Simulation summary

* SnSe2 (Fdd2, no. 43): r2SCAN+rVV10 conventional cell volume (Z = 24) 2457 Å³
* LaRu2As2 (I4/mmm, no. 139): optB88-vdW unit-cell volume 195.8 Å³, number of formula units Z 2